According to LC-ωPBE, tetragonal Al4GaN2As3 (I-4m2) has a unit cell volume (Z = 2) of 327.7 Å³. At the GGA-PBE level, orthorhombic ordered MgS0.5Se0.5 (Pmc2_1) shows a unit cell volume (8 atoms) of 199.4 Å³. According to HSE, rhombohedral Ti3WZr2 (R-3m) has a unit cell volume (hexagonal axes) of 341.1 Å³ and a number of formula units Z of 3. At the r²SCAN level, hexagonal Zn3Pt2Mg (P6/mmm) shows a unit cell volume of 299.0 Å³ and a number of formula units Z of 3. According to r²SCAN, GdB2C (P42/mbc) has a unit cell volume of 354.2 Å³ and a number of atoms in the cell of 32. At the WC level, cubic ordered Mg0.5Zn0.5Sr (Fm-3m) shows a unit cell volume of 489.7 Å³ and a number of atoms in the cell of 16. According to r2SCAN+rVV10, tetragonal Th2O3Se (P4/nmm) has a unit cell volume (12 atoms) of 201.1 Å³. According to r2SCAN+rVV10, PdCu2Sn2 (P-6m2) has a unit cell volume (5 atoms) of 88.69 Å³. At the GGA-PBEsol level, cubic CdMg3Te4 (Pm-3m) shows a unit cell volume of 209.5 Å³ and a number of formula units Z of 1. At the GGA-PBEsol level, CsCl-type CdTm (Pm-3m) shows a unit cell volume of 50.49 Å³ and a number of formula units Z of 1. At the r²SCAN level, Cu3CdMn4O12 (Im-3) shows a unit cell volume (40 atoms) of 370.4 Å³ and a volume per atom of 9.260 Å³. At the r²SCAN level, tetragonal Cu2Au4Y (I4/mmm) shows a unit cell volume of 246.3 Å³ and a number of formula units Z of 2. At the GGA-PBEsol level, orthorhombic Zn3S2Se (Cmc2_1) shows a unit cell volume (Z = 4) of 485.1 Å³ and a volume per atom of 20.21 Å³. According to r²SCAN, LiAuGa (P63/mmc) has a unit cell volume (Z = 2) of 96.42 Å³ and a volume per atom of 16.07 Å³. According to DFT-LDA, trigonal Sn5Cu2Ag5 (P3m1) has a unit cell volume of 231.1 Å³ and a number of atoms in the cell of 12. According to PET-OMat-S (machine-learned potential), rhombohedral TlWF6 (R-3) has a unit cell volume (hexagonal axes) of 616.8 Å³, a number of formula units Z of 3 and a volume per atom of 25.70 Å³. According to PET-OMat-S (machine-learned potential), trigonal NiPtFe (P3m1) has a unit cell volume of 39.16 Å³ and a number of atoms in the cell of 3. According to optPBE-vdW, tetragonal CaMgGe2P4 (I-4) has a unit cell volume (16 atoms) of 379.3 Å³. At the HSE level, hexagonal Al3CoHf2 (P6_3/mmc) (remark: doubtful) shows a unit cell volume (12 atoms) of 199.1 Å³. According to DFT-LDA, hcp cadmium metal has a unit cell volume (2 atoms) of 40.05 Å³. At the rVV10 level, tetragonal CdAgSb3 (I4mm) shows a unit cell volume of 273.7 Å³, a number of formula units Z of 2 and a volume per atom of 27.37 Å³. According to GGA-PBE, cubic nickel germanide (Pm-3m) has a unit cell volume of 26.30 Å³, a number of formula units Z of 1 and a volume per atom of 13.15 Å³. At the PET-OMat-S (machine-learned potential) level, tetragonal Au5AgPt6 (I4mm) shows a unit cell volume (Z = 2) of 400.0 Å³. According to HSE, tetragonal ZnLiCsS2 (I-4m2) has a unit cell volume (10 atoms) of 234.4 Å³.